## Cl₆Gd₃N (P1̄)
r2SCAN results
shear modulus: 21.1 GPa
Young's modulus: 52.8 GPa
Poisson's ratio ν: 0.25
mass density: 4.77 g/cm³
bulk modulus (K): 33.6 GPa
universal anisotropy index A^U: 0.44

## FePPdSr (P4/nmm)
r2SCAN results
mean atomic volume: 19.7 Å^3/atom